Computed values

r2SCAN meta-GGA gives B4CuLi6O10 in P-1 (evaluated at temperature T = 300 K) a median group speed of heat-carrying modes in the direction of poorest heat conduction of 1.7 km/s and a median lifetime of the phonons responsible for heat conduction along the hardest heat-flow direction of 2.9 ps.
GGA-PBEsol predicts that RbAuTeSe<sub>2</sub> in C2/c, No. 15 has a ΔH<sub>f</sub> of -0.42 eV/atom.
r2SCAN meta-GGA gives CaY<sub>2</sub>Si<sub>2</sub>S<sub>8</sub> in Cc, No. 9 (calculated at 300 K) a frequency ω at which the normalized cumulative κ<sub>L</sub> of 100 nm grains reaches 50% of 42 cm⁻¹ and a frequency ω at which the normalized cumulative κ<sub>L</sub> of 100 nm grains reaches 90% of 149 cm⁻¹.
HSE06 with spin–orbit coupling predicts that beryllium diphosphide in C2/c, No. 15 has a relaxation-time-normalized electrical conductivity of the undoped crystal along its most conductive axis at 900 K of 0.00097 ×10¹⁸ per Ω m s, a σ/τ (no doping, second principal direction, T = 900 K) of 0.00096 ×10¹⁸ per Ω m s and an undoped electrical conductivity normalised by relaxation time τ (third principal axis, 900 K) of 0.00088 ×10¹⁸ per Ω m s.
r2SCAN meta-GGA predicts that intermetallic Ti<sub>8</sub>V<sub>2</sub>Ir in C2/m, No. 12 has a mean net atomic charge of Ti from Bader analysis of 0.59 e, a mean net atomic charge of V from Bader analysis of -0.84 e and a mean net atomic charge of Ir from Bader analysis of -3.08 e.
r2SCAN+rVV10 predicts that P21/m Ta2Se3(10-1) on Fm-3m ZrN(100) has an ideal work of separation of 1.28 J m⁻², a shortest film–substrate distance of 2.74 Å and a contact potential of 2.40 eV.
r2SCAN+rVV10 predicts that C<sub>16</sub>H<sub>12</sub>MnN<sub>8</sub> in C2/c, No. 15 has a NN C–H separation of 1.08 Å, a NN C–N separation of 1.17 Å, a minimum C–C interatomic distance of 1.38 Å and a NN Mn–N separation of 2.18 Å.
HSE06 hybrid DFT gives Ga<sub>5</sub>AlP<sub>4</sub>Sb<sub>2</sub> in Pmm2, No. 25 a calculated band gap E<sub>g</sub> of 1.01 eV.
r2SCAN meta-GGA predicts that intermetallic ZrTaRu<sub>2</sub> in Fm-3m, No. 225 has a dip position in the reflection spectrum of 720 nm and a reflectance at the dip of 45 %.
HSE06 with spin-orbit coupling predicts that the radium palladium phosphide RaPd<sub>3</sub>P<sub>2</sub> in C2/m, No. 12 has an E<sub>g</sub>(HSE06) − E<sub>g</sub>(HSE06+SOC) of 0.00 eV.
r2SCAN meta-GGA gives Zr<sub>6</sub>CN<sub>3</sub> in R3, No. 146 an optical reflectivity R at 450 nm of 40 %, an optical reflectivity R at 550 nm of 39 %, an optical reflectivity R at 633 nm of 43 % and an optical reflectivity R at 650 nm of 43 %.
rVV10 predicts that C<sub>10</sub>H<sub>10</sub>Br<sub>2</sub>N<sub>2</sub> in P-1, No. 2 has a distance from carbon to the furthest atom in its first coordination sphere of 1.479 Å.
r2SCAN meta-GGA gives intermetallic Pd<sub>4</sub>Pt<sub>4</sub>Al in I4/mmm, No. 139 a mean Pd Bader volume of 14.8 Å³, a mean Pt Bader volume of 17.4 Å³ and a mean Al Bader volume of 5.2 Å³.
r2SCAN shifted to the HSE06 gap gives the calcium silver scandium selenide Ca<sub>2</sub>AgScSe<sub>4</sub> in P2/m, No. 10 a real part of the refractive index at 589 nm with the electric field 43° off the a axis of 2.75, a n<sub>b</sub>(589 nm) of 2.79 and a principal refractive index at 589 nm (axis inclined 24° to c) of 3.00.
r2SCAN and r2SCAN+rVV10 predicts that 1T-PtS2 in P-3m1 has an optical dielectric constant of 14.9, an ε<sub>ion</sub> of 1.28, a real part of the refractive index of 3.86, a double refraction of 1.036, a below-gap reflectance of 0.346 and an electronic polarisability of 11.0 Å³ per formula unit.
r2SCAN+rVV10 with HSE06 band edges gives monoclinic Y<sub>2</sub>MoO<sub>6</sub>(010)/cubic CaF<sub>2</sub>(110), lattice match 2 a valence band step from CaF<sub>2</sub> to Y<sub>2</sub>MoO<sub>6</sub> of 2.99 eV and a conduction band step from CaF<sub>2</sub> to Y<sub>2</sub>MoO<sub>6</sub> of -3.17 eV.
r2SCAN meta-GGA predicts that intermetallic CaCuZn<sub>6</sub> in P4/mmm, No. 123 has a mean Ca Bader volume of 14.5 Å³, a mean Cu Bader volume of 14.9 Å³ and a mean Zn Bader volume of 18.1 Å³.
r2SCAN meta-GGA predicts that intermetallic YZnSn<sub>2</sub> in P4/nmm, No. 129 has a Fermi-level DOS including spin-orbit effects of 0.39 per eV per atom.
HSE06+D3(BJ) predicts that neutral Vac<sub>S</sub> (site 6 of 7) in Mo<sub>4</sub>S<sub>7</sub>Te in Cm, No. 8 (calculated in a cell of 24 atoms) has a calculated widest gap in the density of states around E<sub>F</sub> of 0.775 eV and a calculated energy separation between the highest filled and lowest empty states of 0.775 eV.
HSE06 hybrid DFT predicts that the magnesium cobalt manganese oxide MgCo<sub>2</sub>Mn<sub>2</sub>O<sub>8</sub> in Imm2, No. 44 has a calculated lowest direct bandgap of 3.01 eV.
SOGGA predicts that intermetallic BaLaPt in P4/nmm, No. 129 has an elastic constant C<sub>44</sub> of 3.38 GPa and a Poisson's ratio from the Hill-averaged bulk and shear moduli of 0.396.
r2SCAN meta-GGA predicts that intermetallic CaLaNi<sub>4</sub>Sn<sub>2</sub> in P-6m2, No. 187 has an ε<sub>2</sub>^inter(3 eV) of 7.7 and an ε<sub>2</sub>^inter(5 eV) of 6.4.
HSE06 hybrid DFT predicts that the cesium nickel palladium fluoride CsNiPdF<sub>6</sub> in C2, No. 5 has a calculated band gap E<sub>g</sub> of 2.83 eV.
r2SCAN+rVV10 with HSE06 band edges gives the orthorhombic TiB(101)/orthorhombic BaI<sub>2</sub>(001) interface (remark: this method failed a lab check: a barrier's change between two metals on one substrate) an n-type SBH of 0.48 eV and a p-type SBH of 3.41 eV.
r2SCAN+rVV10 gives the scandium indium sulfide ScInS<sub>3</sub> in P2<sub>1</sub>/m, No. 11 (calculated at 300 K) a frequency ω at which the normalized cumulative κ<sub>L</sub> of 100 nm grains reaches 50% of 59 cm⁻¹ and a frequency ω at which the normalized cumulative κ<sub>L</sub> of 100 nm grains reaches 90% of 227 cm⁻¹.
r2SCAN+rVV10 predicts that the barium magnesium selenide BaMgSe<sub>2</sub> in Cmcm, No. 63 has an absolute value of eQV_zz/h at the magnesium nucleus of 3.61 MHz and a position of the highest-frequency peak in the magnesium NQR spectrum of 1.05 MHz.
r2SCAN with spin–orbit coupling predicts that holes in CuAuAl2O4 in P-6m2 (remark: The undoped crystal's own electrons and holes change the coefficient by 10 μV/K or more up to 10¹⁸ per cm³ at 900 K, and the second set's often at heavier doping and lower temperature too. Those values hang on the gap, and on giving electrons and holes the same relaxation time. r2SCAN usually makes a gap too narrow. HSE06 gives these bands a gap of 2.11 eV) has a peak relaxation-time-normalized power factor at 300 K of 26 ×10¹⁰ W/(m K² s), a peak relaxation-time-normalized power factor at 600 K of 57 ×10¹⁰ W/(m K² s) and a peak relaxation-time-normalized power factor at 900 K of 85 ×10¹⁰ W/(m K² s).
r2SCAN+rVV10 predicts that C8H2Cu2O6 in R-3 has a B<sub>0</sub> of 21 GPa.
HSE06 hybrid DFT gives neutral C<sub>i</sub> in intermetallic Ag<sub>2</sub>In in Pnma, No. 62 (calculated in a cell of 24 atoms) an average DOS within approximately ±0.4 eV of the Fermi level of 0.234 states/eV per atom.
TASK gives SrCdNBr in R-3m, No. 166 a calculated band gap E<sub>g</sub> of 2.15 eV.
r2SCAN meta-GGA predicts that intermetallic Zr<sub>2</sub>Co in I4/mcm, No. 140 has a frequency of the lowest Γ-point optical mode (negative values denote imaginary frequencies) of 86.07 cm⁻¹.
r2SCAN meta-GGA predicts that intermetallic NiPtAg<sub>2</sub> in P4mm, No. 99 has a Ni 3d partial density of states at the Fermi level per eV per Ni atom of 1.34, a Pt 5d partial density of states at the Fermi level per eV per Pt atom of 0.67 and an Ag 4d partial density of states at the Fermi level per eV per Ag atom of 0.051.